* C1 Ga1 V2 (P6₃/mmc, no. 194), -1% [11̄00] uniaxial strain: r2SCAN meta-GGA volume per atom 11.7 Å³/atom
* Cs3Ag2AuBi2 (C2/m): HSEsol volume per atom 37.3 Å³/atom